Compound, Symmetry, Method, Result
Sr3Pd2Sn3, Cmcm, DFT-r2SCAN, real relative permittivity (n² − k²) at 633 nm 0.04; ε2 at 633 nm 15
CaZn3Sb3, P63/m, r2SCAN+rVV10, real relative permittivity (n² − k²) at 633 nm 11; ε2 at 633 nm 5.5
GaNi₂Tb₆, "Immm, orthorhombic", DFT-r2SCAN, real relative permittivity (n² − k²) at 633 nm -4.0; ε2 at 633 nm 20
Ga₃Sr₃Si, "C2/m, monoclinic", DFT-r2SCAN, real relative permittivity (n² − k²) at 633 nm 1.7; ε2 at 633 nm 15
AlZr₂Se, "Cmcm, orthorhombic", DFT-r2SCAN, real relative permittivity (n² − k²) at 633 nm 3.2; ε2 at 633 nm 17
Mg₃CuO₄, "Pm3̄m, cubic", DFT-r2SCAN, real relative permittivity (n² − k²) at 633 nm -0.77; ε2 at 633 nm 0.72
AuAgMg, "Cmcm, orthorhombic", DFT-r2SCAN, real relative permittivity (n² − k²) at 633 nm -19; ε2 at 633 nm 9.8
Sn₂Zn₄Zr₃, "C2/m, monoclinic", DFT-r2SCAN, real relative permittivity (n² − k²) at 633 nm 5.0; ε2 at 633 nm 18
Al₄Au₂Sr₃, "C2/m, monoclinic", DFT-r2SCAN, real relative permittivity (n² − k²) at 633 nm -11; ε2 at 633 nm 7.7
InMg₅Ba₆, "Immm, orthorhombic", DFT-r2SCAN, real relative permittivity (n² − k²) at 633 nm -3.4; ε2 at 633 nm 15
CuScB₄, "Pbam, orthorhombic", DFT-r2SCAN, real relative permittivity (n² − k²) at 633 nm 1.9; ε2 at 633 nm 12
SrNi5As3, Cmcm, DFT-r2SCAN, real relative permittivity (n² − k²) at 633 nm -5.5; ε2 at 633 nm 18
Au₅Sb, "P4/mmm, tetragonal", DFT-r2SCAN, real relative permittivity (n² − k²) at 633 nm -15; ε2 at 633 nm 23
Ca2Pd6SiB, R-3m, DFT-r2SCAN, real relative permittivity (n² − k²) at 633 nm 2.5; ε2 at 633 nm 19
CuRhZrSc, "F4̄3m, cubic", DFT-r2SCAN, real relative permittivity (n² − k²) at 633 nm -1.6; ε2 at 633 nm 11
Zn₆Pt₅Rh, "P2/m, monoclinic", DFT-r2SCAN, real relative permittivity (n² − k²) at 633 nm -5.9; ε2 at 633 nm 16
Rh₃Sc₂Y, "P4/mmm, tetragonal", DFT-r2SCAN, real relative permittivity (n² − k²) at 633 nm -4.5; ε2 at 633 nm 11
MoNi6Sb, Pmm2, DFT-r2SCAN, real relative permittivity (n² − k²) at 633 nm -3.5; ε2 at 633 nm 36
RhCaSi₂, "Pnma, orthorhombic", DFT-r2SCAN, real relative permittivity (n² − k²) at 633 nm -5.0; ε2 at 633 nm 19
La8Ge3Se4S, R-3m, r2SCAN+rVV10, real relative permittivity (n² − k²) at 633 nm 4.9; ε2 at 633 nm 7.4
AlAu₃Y₂, "Fmmm, orthorhombic", DFT-r2SCAN, real relative permittivity (n² − k²) at 633 nm -6.4; ε2 at 633 nm 12
Co₂CaP₂, "I4/mmm, tetragonal", DFT-r2SCAN, real relative permittivity (n² − k²) at 633 nm 3.7; ε2 at 633 nm 15
Rh₃Te₂, "Cmcm, orthorhombic", DFT-r2SCAN, ε2 at 633 nm 20
ZnPt₃Ba₃, "Cmcm, orthorhombic", DFT-r2SCAN, real relative permittivity (n² − k²) at 633 nm 1.7; ε2 at 633 nm 11
Au₂PdBa₂, "C2/m, monoclinic", DFT-r2SCAN, real relative permittivity (n² − k²) at 633 nm -0.10; ε2 at 633 nm 10
Zn₃AgLa, "Cmcm, orthorhombic", DFT-r2SCAN, real relative permittivity (n² − k²) at 633 nm -6.2; ε2 at 633 nm 14
PuGa2, P6/mmm, DFT-r2SCAN, real relative permittivity (n² − k²) at 633 nm -0.07; ε2 at 633 nm 14
Pd₄Sr₂As₃P, "P4̄m2, tetragonal", DFT-r2SCAN, real relative permittivity (n² − k²) at 633 nm -7.4; ε2 at 633 nm 8.1
Sn₃AgSr, "Cmcm, orthorhombic", DFT-r2SCAN, real relative permittivity (n² − k²) at 633 nm 2.9; ε2 at 633 nm 19
IrRhW, "P2₁/m, monoclinic", DFT-r2SCAN, real relative permittivity (n² − k²) at 633 nm 13; ε2 at 633 nm 34
RhY₂B₁₀, "Pbam, orthorhombic", DFT-r2SCAN, real relative permittivity (n² − k²) at 633 nm 8.5; ε2 at 633 nm 12
Pd4Sn, Fdd2, DFT-r2SCAN, real relative permittivity (n² − k²) at 633 nm -6.4; ε2 at 633 nm 18